DFT results

formula & symmetry & system & experimental value & method & remark & result \\
\hline
RuIr3Ga4 & Pmmm & - & - & r²SCAN & - & formation energy relative to the convex hull 6 meV per atom; cohesive energy 5.34 eV/atom; D(EF) 0.18 per eV per atom; unrenormalized Sommerfeld coefficient γ0 3.28 mJ/(mol K²); mass density 14.49 g cm⁻³; formation enthalpy with spin-orbit coupling -0.445 eV/atom \\
SrAg2Si2 & I4/mmm & - & density = 5.94 g/cm³ (ThCr2Si2 type, X-ray density, X-ray diffraction) & r²SCAN & - & density ρ at T = 300 K 5.81 g cm⁻³; static bulk modulus 77 GPa; inverse compressibility at 0 K 75 GPa; inverse compressibility at 300 K 72 GPa; heat capacity at constant pressure (T = 300 K) 121.5 J/(mol K); specific heat (300 K) 0.338 J/g·K \\
D019 Fe3Sn & P63/mmc & - & - & r²SCAN & - & molar electronic heat capacity Ce 1.6 J/(mol K) \\
orthorhombic tellurium hexafluoride (TeF6) & - & - & - & r2SCAN+rVV10, harmonic & - & phonon ω_max (r2SCAN+vdW) 751 cm-1; S_vib(298 K, r2SCAN+vdW) 179.2 J/(mol K); frequency of the most unstable phonon mode in r2SCAN with van der Waals corrections (negative, or 0 if none is unstable) 0 cm-1 \\
HfVSn4 & I4/mcm & - & - & r²SCAN & - & formation energy relative to the convex hull 105 meV per atom; cohesive energy 4.09 eV/atom; D(EF) 0.42 per eV per atom; unrenormalized Sommerfeld coefficient γ0 5.94 mJ/(mol K²); mass density 8.61 g cm⁻³; formation enthalpy with spin-orbit coupling -0.077 eV/atom \\
ScIr2Al & P4/mmm & - & - & r²SCAN & - & formation energy relative to the convex hull 21 meV per atom; cohesive energy 6.54 eV/atom; D(EF) 0.11 per eV per atom; unrenormalized Sommerfeld coefficient γ0 1.00 mJ/(mol K²); mass density 12.72 g cm⁻³; formation enthalpy with spin-orbit coupling -1.048 eV/atom \\
AlBN2 & Pmc21 & - & - & GGA-PBEsol & - & lowest zone-center optical phonon frequency (negative if imaginary) 251.3 cm-1; mean linear expansion coefficient α at 300 K 3.256 10⁻⁶/K; macroscopic Grüneisen parameter at 300 K 0.983; CP(T = 300 K) 51.36 J/(mol K); S(298.15 K) 30.480 J/(mol K) \\
CoNi2Al & R-3m & same cell size and shape as CoNi2Cu & - & PBEsol+DMFT & - & Sommerfeld constant 55.56 mJ/(mol K²) \\
HoAu4 & I4/m & - & - & r²SCAN & 4f levels left out & formation energy relative to the convex hull 0.0 meV per atom; D(EF) 0.29 per eV per atom; unrenormalized Sommerfeld coefficient γ0 3.40 mJ/(mol K²); mass density 16.76 g cm⁻³; formation enthalpy with spin-orbit coupling -0.647 eV/atom \\
Sr9Sn3N2 & P-3m1 & - & - & r²SCAN & - & formation energy relative to the convex hull 0.0 meV per atom; cohesive energy 3.33 eV/atom; D(EF) 0.49 per eV per atom; unrenormalized Sommerfeld coefficient γ0 16.2 mJ/(mol K²); mass density 4.45 g cm⁻³; formation enthalpy with spin-orbit coupling -0.793 eV/atom \\
BaCaMgAu2 & I-4m2 & - & - & r²SCAN & - & formation energy relative to the convex hull 82 meV per atom; cohesive energy 3.18 eV/atom; D(EF) 0.64 per eV per atom; unrenormalized Sommerfeld coefficient γ0 7.55 mJ/(mol K²); mass density 7.05 g cm⁻³; formation enthalpy with spin-orbit coupling -0.657 eV/atom \\
La2Ni2Pd & P4/mbm & - & - & r²SCAN & - & formation energy relative to the convex hull 90 meV per atom; cohesive energy 4.67 eV/atom; D(EF) 0.63 per eV per atom; unrenormalized Sommerfeld coefficient γ0 7.50 mJ/(mol K²); mass density 8.11 g cm⁻³ \\
Sr4CoAu & P4/mmm & - & - & PBEsol+DMFT & - & Sommerfeld constant 4.608 mJ/(mol K²) \\
TiMoN2 & I41/amd & same cell size and shape as TiNbN2 & - & PBEsol+DMFT & - & Sommerfeld constant 7.184 mJ/(mol K²) \\
HfTi3Nb2 & C2/m & - & - & r²SCAN & - & formation energy relative to the convex hull 89 meV per atom; cohesive energy 5.47 eV/atom; D(EF) 1.28 per eV per atom; unrenormalized Sommerfeld coefficient γ0 18.18 mJ/(mol K²); mass density 7.62 g cm⁻³; formation enthalpy with spin-orbit coupling 0.078 eV/atom \\
VRh2Ga & I4/mmm & - & - & PBEsol+DMFT & - & Sommerfeld constant 12.896 mJ/(mol K²) \\